Computed values

Task: estimate the r²SCAN result for Sc2In2AlN5 (space group No. 166).
Answer: volume of the unit cell (hexagonal axes) 337.6 Å³, number of formula units Z 3 and volume per atom 11.25 Å³